Computed values

Q: What does r2SCAN+rVV10 give for the sodium mercury tin iodide Na₂HgSnI₆ [R3]?
A: The mean Na Bader volume is 10.1 Å3, the mean Hg Bader volume is 30.5 Å3, the mean Sn Bader volume is 26.7 Å3 and the mean I Bader volume is 51.8 Å3.

Q: What does r²SCAN give for the Zr-Ir compound ZrIr [Cmcm]?
A: The mean Zr Bader volume is 12.9 Å3 and the mean Ir Bader volume is 23.4 Å3.